First-principles data

formula  symmetry  theory  result
Mo5Al  C2/m  DFT-r2SCAN  plasma frequency 3.64 eV; rms Fermi velocity 3.85 ×10⁵ m/s; resistivity times mean free path 15.6 ×10⁻¹⁶ Ω m²; lowest plasma frequency 3.47 eV; highest plasma frequency 3.91 eV; resistivity times mean free path along best axis 15.1 ×10⁻¹⁶ Ω m²
LaZrAl4  F-43m  DFT-r2SCAN  plasma frequency 2.68 eV; rms Fermi velocity 4.23 ×10⁵ m/s; resistivity times mean free path 29.7 ×10⁻¹⁶ Ω m²
Pu  P21/m  DFT-r2SCAN  plasma frequency 2.26 eV; rms Fermi velocity 1.59 ×10⁵ m/s; resistivity times mean free path 17.8 ×10⁻¹⁶ Ω m²; lowest plasma frequency 1.98 eV; highest plasma frequency 2.64 eV; resistivity times mean free path along best axis 12.4 ×10⁻¹⁶ Ω m²
Sm5Ir2  C2/c  DFT-r2SCAN  plasma frequency 2.08 eV; rms Fermi velocity 2.20 ×10⁵ m/s; resistivity times mean free path 27.0 ×10⁻¹⁶ Ω m²; lowest plasma frequency 1.90 eV; highest plasma frequency 2.17 eV; resistivity times mean free path along best axis 25.0 ×10⁻¹⁶ Ω m²
CaMgCu$_2$Ga$_2$  P$\bar{3}$m1, no. 164  DFT-r2SCAN  plasma frequency 5.83 eV; rms Fermi velocity 8.20 ×10⁵ m/s; resistivity times mean free path 12.7 ×10⁻¹⁶ Ω m²; lowest plasma frequency 2.95 eV; highest plasma frequency 6.83 eV; resistivity times mean free path along best axis 9.59 ×10⁻¹⁶ Ω m²
ThCoC$_2$  Amm2, no. 38  DFT-r2SCAN  plasma frequency 3.01 eV; rms Fermi velocity 3.08 ×10⁵ m/s; resistivity times mean free path 17.5 ×10⁻¹⁶ Ω m²; lowest plasma frequency 2.58 eV; highest plasma frequency 3.42 eV; resistivity times mean free path along best axis 13.0 ×10⁻¹⁶ Ω m²
Sc3Pd4Si4  Immm  DFT-r2SCAN  plasma frequency 2.94 eV; rms Fermi velocity 3.36 ×10⁵ m/s; resistivity times mean free path 21.8 ×10⁻¹⁶ Ω m²; lowest plasma frequency 2.27 eV; highest plasma frequency 3.43 eV; resistivity times mean free path along best axis 17.8 ×10⁻¹⁶ Ω m²
CaZnSn  Pnma, no. 62  DFT-r2SCAN  plasma frequency 2.41 eV; rms Fermi velocity 5.55 ×10⁵ m/s; resistivity times mean free path 50.2 ×10⁻¹⁶ Ω m²; lowest plasma frequency 2.04 eV; highest plasma frequency 2.73 eV; resistivity times mean free path along best axis 41.2 ×10⁻¹⁶ Ω m²
La$_2$CrC$_2$  C2/m, no. 12  DFT-r2SCAN  plasma frequency 1.94 eV; rms Fermi velocity 2.78 ×10⁵ m/s; resistivity times mean free path 38.5 ×10⁻¹⁶ Ω m²; lowest plasma frequency 1.04 eV; highest plasma frequency 2.65 eV; resistivity times mean free path along best axis 22.6 ×10⁻¹⁶ Ω m²
Y$_6$Sb$_5$Se  C2/m, no. 12  r²SCAN+rVV10  plasma frequency 3.04 eV; rms Fermi velocity 7.33 ×10⁵ m/s; resistivity times mean free path 39.4 ×10⁻¹⁶ Ω m²; lowest plasma frequency 2.97 eV; highest plasma frequency 3.15 eV; resistivity times mean free path along best axis 36.6 ×10⁻¹⁶ Ω m²
La$_4$PSeS$_2$  P2/m, no. 10  r²SCAN+rVV10  plasma frequency 4.08 eV; rms Fermi velocity 6.25 ×10⁵ m/s; resistivity times mean free path 19.3 ×10⁻¹⁶ Ω m²; lowest plasma frequency 3.65 eV; highest plasma frequency 4.30 eV; resistivity times mean free path along best axis 17.7 ×10⁻¹⁶ Ω m²
Cu5Al3  Cmmm  DFT-r2SCAN  plasma frequency 7.21 eV; rms Fermi velocity 11.7 ×10⁵ m/s; resistivity times mean free path 11.4 ×10⁻¹⁶ Ω m²; lowest plasma frequency 6.46 eV; highest plasma frequency 7.64 eV; resistivity times mean free path along best axis 10.2 ×10⁻¹⁶ Ω m²
CaAuCdIn  Cmc2$_1$, no. 36  DFT-r2SCAN  plasma frequency 4.54 eV; rms Fermi velocity 6.96 ×10⁵ m/s; resistivity times mean free path 17.9 ×10⁻¹⁶ Ω m²; lowest plasma frequency 3.81 eV; highest plasma frequency 5.14 eV; resistivity times mean free path along best axis 14.5 ×10⁻¹⁶ Ω m²
Ba$_3$Ag$_2$Zn$_3$  Cmcm, no. 63  DFT-r2SCAN  plasma frequency 2.51 eV; rms Fermi velocity 3.11 ×10⁵ m/s; resistivity times mean free path 27.5 ×10⁻¹⁶ Ω m²; lowest plasma frequency 1.93 eV; highest plasma frequency 3.03 eV; resistivity times mean free path along best axis 20.6 ×10⁻¹⁶ Ω m²
Tl$_3$Cr$_2$ZrSe$_6$  C2/m, no. 12  r²SCAN+rVV10  plasma frequency 1.70 eV; rms Fermi velocity 3.73 ×10⁵ m/s; resistivity times mean free path 67.8 ×10⁻¹⁶ Ω m²; lowest plasma frequency 1.34 eV; highest plasma frequency 1.89 eV; resistivity times mean free path along best axis 57.4 ×10⁻¹⁶ Ω m²
Ta$_2$WBe$_2$  P4/mbm, no. 127  DFT-r2SCAN  plasma frequency 4.60 eV; rms Fermi velocity 5.24 ×10⁵ m/s; resistivity times mean free path 12.4 ×10⁻¹⁶ Ω m²; lowest plasma frequency 3.97 eV; highest plasma frequency 5.64 eV; resistivity times mean free path along best axis 8.46 ×10⁻¹⁶ Ω m²
Ba$_{14}$Rh$_3$Ag$_6$  P3m1, no. 156  DFT-r2SCAN  plasma frequency 1.30 eV; rms Fermi velocity 1.97 ×10⁵ m/s; resistivity times mean free path 63.0 ×10⁻¹⁶ Ω m²; lowest plasma frequency 1.09 eV; highest plasma frequency 1.39 eV; resistivity times mean free path along best axis 56.8 ×10⁻¹⁶ Ω m²
Na$_3$NpZr$_2$S$_6$  C2/m, no. 12  DFT-r2SCAN  plasma frequency 2.03 eV; rms Fermi velocity 3.06 ×10⁵ m/s; resistivity times mean free path 38.8 ×10⁻¹⁶ Ω m²; lowest plasma frequency 0.94 eV; highest plasma frequency 2.66 eV; resistivity times mean free path along best axis 23.6 ×10⁻¹⁶ Ω m²
ScPt2  Pnma  DFT-r2SCAN  plasma frequency 3.57 eV; rms Fermi velocity 4.84 ×10⁵ m/s; resistivity times mean free path 19.5 ×10⁻¹⁶ Ω m²; lowest plasma frequency 3.35 eV; highest plasma frequency 3.70 eV; resistivity times mean free path along best axis 18.3 ×10⁻¹⁶ Ω m²
HgIrBr6  C2/m  r²SCAN+rVV10  plasma frequency 0.45 eV; rms Fermi velocity 1.01 ×10⁵ m/s; resistivity times mean free path 283 ×10⁻¹⁶ Ω m²; lowest plasma frequency 0.22 eV; highest plasma frequency 0.69 eV; resistivity times mean free path along best axis 134 ×10⁻¹⁶ Ω m²
Pd$_7$S$_4$  P2$_1$2$_1$2, no. 18  DFT-r2SCAN  plasma frequency 2.30 eV; rms Fermi velocity 2.74 ×10⁵ m/s; resistivity times mean free path 27.8 ×10⁻¹⁶ Ω m²; lowest plasma frequency 1.84 eV; highest plasma frequency 2.87 eV; resistivity times mean free path along best axis 19.3 ×10⁻¹⁶ Ω m²
MgPd2Al9  I41/amd  DFT-r2SCAN  plasma frequency 3.81 eV; rms Fermi velocity 6.08 ×10⁵ m/s; resistivity times mean free path 22.2 ×10⁻¹⁶ Ω m²; lowest plasma frequency 3.53 eV; highest plasma frequency 3.95 eV; resistivity times mean free path along best axis 21.3 ×10⁻¹⁶ Ω m²
GdMnB$_4$  Pbam, no. 55  DFT-r2SCAN  plasma frequency 2.22 eV; rms Fermi velocity 3.03 ×10⁵ m/s; resistivity times mean free path 33.0 ×10⁻¹⁶ Ω m²; lowest plasma frequency 1.92 eV; highest plasma frequency 2.66 eV; resistivity times mean free path along best axis 26.6 ×10⁻¹⁶ Ω m²
CuAg3Au4  I4/mmm  DFT-r2SCAN  plasma frequency 8.34 eV; rms Fermi velocity 12.9 ×10⁵ m/s; resistivity times mean free path 9.46 ×10⁻¹⁶ Ω m²; lowest plasma frequency 8.06 eV; highest plasma frequency 8.47 eV; resistivity times mean free path along best axis 9.03 ×10⁻¹⁶ Ω m²